Task: estimate the r²SCAN result for tetragonal Mo$_2$CrB$_2$H (P4/mbm).
Answer: bulk modulus B 279 GPa

Task: estimate the GGA-PBEsol result for AuCu3-type YIn$_3$.
Answer: bulk modulus B 63 GPa

Task: estimate the r²SCAN result for hexagonal LuCo$_3$B$_2$ (P6/mmm) (ISPIN = 1).
Answer: bulk modulus B 232 GPa

Task: estimate the r2SCAN+rVV10 result for orthorhombic SnCl$_2$F$_2$ (tin dichloride difluoride) (Cmce).
Answer: bulk modulus B 16 GPa